DFT results

Within r2SCAN+rVV10, Ba2MgRh (#160) is found to have a lattice strain on going from bulk to free-standing monolayer of 0.4 %, a bulk interlayer spacing of 8.39 Å and a closest interlayer contact distance of 4.84 Å.